First-principles data

PBE+U gives orthorhombic FeK₂Si₂O₆ [C222₁] (remark: another spin order may be lower) a magnetic moment of 4.00 μB/formula unit.
revPBE gives orthorhombic MnCs₂H₃F₃ [Fmm2] (remark: another spin order may be lower) a total spin moment per formula unit of 3.00 μB.
r2SCAN+U predicts that rhombohedral silver nickel neptunium oxide Ag₂NiNpO₆ [R-3] has a net moment m per formula unit of 1.0 μ_B.
r2SCAN+U predicts that monoclinic Ce₄CBr₂Cl₃ [C2/m] has a total magnetic moment of 0.59 μB/formula unit.
DFT (r2SCAN) gives CrB-type AlHf a net moment of 0.00 μB/formula unit.
optB86b-vdW gives orthorhombic GaOF [Pnma] a net magnetic moment of 0.00 μB per formula unit.
r2SCAN+rVV10 gives rhombohedral Cu₆Te₃S [R3c] a total magnetic moment of 0.00 μB/formula unit.
r2SCAN+U predicts that monoclinic zinc nickel manganese oxide Zn₅Ni₂₄MnO₃₀ [C2/m] has a net moment per formula unit of 0.00 μB.
optPBE-vdW gives cubic francium molybdenum silver iodide Fr₂MoAgI₆ [Fm-3m] (remark: another spin order may be lower) a total magnetic moment of 3.0 μB/formula unit.
WC predicts that cubic Ce₃Sn intermetallic [Pm-3m] has a magnetic moment of 2.57 μB per formula unit.
DFT (PBE) predicts that hexagonal Co₃Ag intermetallic [P6₃/mmc] (remark: another spin order may be lower) has a magnetic moment of 5.22 μB per formula unit.
HSE06+D3 predicts that HfSe2S [P21/m] has a total magnetic moment per formula unit of 0.00 μB.
optB86b-vdW gives orthorhombic barium zinc gallium nitride Ba₄ZnGaN₄ [Cmmm] a magnetic moment per formula unit of 0.00 μB.
DFT (PBEsol) predicts that orthorhombic MnPt₅Co₆ intermetallic [Cmmm] (remark: another spin order may be lower) has a total magnetic moment of 15.28 μB per formula unit.
hybrid DFT (HSE06) predicts that Ba3GeS4 [Pmn21] has a total magnetic moment of 0.00 μB per formula unit.
DFT (PBE) gives L12 Pt₃Fe [Pm-3m] (remark: not the ground state) a magnetic moment per formula unit of 4.35 μB.
DFT (PBE) gives Mn2SiO4 [Pnma] (remark: in its own antiferromagnetic order) a total spin moment of 0.00 μB/formula unit.
DFT (r2SCAN) gives LuY35Mo6O72 [P1] a magnetic moment of 0.00 μB per formula unit.
DFT (r2SCAN) predicts that trigonal indium hafnium sulfide InHf₄S₈ [P-3m1] has a magnetic moment per formula unit of 0.00 μB.
DFT (r2SCAN) gives triclinic terbium titanium vanadium nitride TbTiVN₄ [P-1] (remark: 4f moments left out) a net magnetic moment of 0.00 μB/formula unit.
r2SCAN+U gives Y2Cr2O7 [I41/a] a total magnetic moment of 4.00 μB per formula unit.
DFT (PBEsol) gives rhombohedral gadolinium boride Gd₂B [R-3m] (remark: another spin order may be lower) a total spin moment per formula unit of 15.35 μB.
r2SCAN+rVV10 predicts that cubic lutetium(III) chloride [Fm-3m] has a total magnetic moment of 0.00 μB/formula unit.
hybrid DFT (HSE06) predicts that tetragonal Mg₂GdAu intermetallic [I4/mmm] has a net magnetic moment of 0.00 μB/formula unit.
r2SCAN+U gives triclinic lanthanum nickel oxide La₁₉Ni₁₁O₄₀ [P1] (remark: the magnetic order is undecided) a magnetic moment of 5.00 μB per formula unit.
DFT (r2SCAN) predicts that tetragonal barium zirconium oxide Ba₃Zr₂O₆ [I4/mmm] has a total magnetic moment of 0.00 μB/formula unit.
DFT (r2SCAN) gives Co2ReCrO6 [R3] (remark: another spin order may be lower) a magnetic moment of 1.0 μB per formula unit.
DFT (r2SCAN) gives monoclinic CsSb₂O₈P [C2/m] a magnetic moment per formula unit of 0.00 μB.
DFT (r2SCAN) gives La2Ni4Ge3P [P4mm] a total magnetic moment of 0.00 μB per formula unit.
DFT (PBE) predicts that orthorhombic Cu₃Co₅ intermetallic [Pmm2] (remark: another spin order may be lower) has a net moment per formula unit of 8.03 μB.
r2SCAN+rVV10 gives tetragonal HgBi₂O₂Br₂ [I4/mmm] a magnetic moment of 0.00 μB/formula unit.
hybrid DFT (HSE06) predicts that α-MnMoO4 [C2/m] has a magnetic moment of 0.00 μB per formula unit.